Task: estimate the RPA@r2SCAN result for cubic Sr<sub>2</sub>OsH<sub>6</sub> (space group Fm-3m).
Answer: E<sub>f</sub> -0.61 eV/atom

Task: estimate the PBEsol result for tetragonal In<sub>3</sub>GaSb<sub>4</sub> (space group I-42m).
Answer: E<sub>f</sub> -0.08 eV/atom